DFT results

crystal, functional, remark, phonon entropy at room temperature [k_B per atom], zero-point energy [meV atom⁻¹]
"melt-quenched amorphous Si0.938C0.062:H (20 at.% H, ρ = 2.280 g/cm³)", r2SCAN+rVV10, a learned potential made the glass; the alloy has partly unmixed, 2.09, 101
"a-Fe-Si-Zr (12 at.% Si and 11 at.% Zr, balance Fe)", r²SCAN, a learned potential made the glass, 3.52, 38.0
melt-quenched amorphous Zr-La-Hf-O (cation ratio Zr:La:Hf = 76:16:8), r2SCAN+rVV10, a learned potential made the glass, 2.41, 65.2
"melt-quenched amorphous Se-Sb-As (34 at.% Sb and 22 at.% As, balance Se)", r2SCAN+rVV10, a learned potential made the glass, 5.29, 22.9
amorphous As30S70, r2SCAN+rVV10, a learned potential made the glass, 4.05, 39.0
"a-Co-Nb-B (15 at.% Nb and 7 at.% B, balance Co)", r²SCAN, a learned potential made the glass, 3.52, 38.9
melt-quenched amorphous tantalum bismuth titanium oxide (Ta0.58Bi0.34Ti0.08O2.12), r2SCAN+rVV10, a learned potential made the glass, 2.73, 65.8
melt-quenched amorphous Hf28.4Al6.7La2.2O47.6N15, r2SCAN+rVV10, a learned potential made the glass, 2.38, 70.2
"a-Fe-Co-B (22 at.% Co and 10 at.% B, balance Fe)", r²SCAN, a learned potential made the glass; some cells are partly ordered, 3.33, 42.2
melt-quenched amorphous Si22.3Ca9.7B6.7Y3.4O35.4N22.6, r2SCAN+rVV10, a learned potential made the glass, 1.78, 98.1
amorphous Ni50Ti28N22, r²SCAN, a learned potential made the glass; the alloy has partly unmixed; some cells are partly ordered, 2.97, 50.5
"melt-quenched amorphous Se-As-Sb (23 at.% As and 23 at.% Sb, balance Se)", r2SCAN+rVV10, a learned potential made the glass, 5.23, 23.8
"a-Fe-B-Co (12 at.% B and 12 at.% Co, balance Fe)", r²SCAN, a learned potential made the glass, 3.24, 43.6
amorphous Co73Nb16Si11, r²SCAN, a learned potential made the glass, 3.52, 37.7
amorphous Ni69La25P6, r²SCAN, a learned potential made the glass, 4.51, 28.2
melt-quenched amorphous IGTO (In:Sn:Ga = 64:24:12), r2SCAN+rVV10, a learned potential made the glass, 2.57, 63.6
amorphous Hf79Ta21 oxide, r2SCAN+rVV10, a learned potential made the glass, 2.47, 68.4
"melt-quenched amorphous Si0.798N0.202:H (16 at.% H, ρ = 2.361 g/cm³)", r2SCAN+rVV10, a learned potential made the glass, 1.83, 100
amorphous Al77Ti14Hf9 oxide, r2SCAN+rVV10, a learned potential made the glass, 1.70, 86.5
"a-Co-B (35 at.% B, balance Co)", r²SCAN, a learned potential made the glass, 2.59, 59.2
"melt-quenched amorphous Se-Ga-Ge (22 at.% Ga and 15 at.% Ge, balance Se)", r2SCAN+rVV10, a learned potential made the glass, 4.65, 28.5
melt-quenched amorphous Hf34.7Al3.9O33.8N27.6, r2SCAN+rVV10, a learned potential made the glass, 2.44, 69.6
melt-quenched amorphous silicon lanthanum oxide (Si0.75La0.25O1.875), r2SCAN+rVV10, a learned potential made the glass, 2.03, 92.6
melt-quenched amorphous Si3Te5Se2, r2SCAN+rVV10, a learned potential made the glass, 4.82, 32.2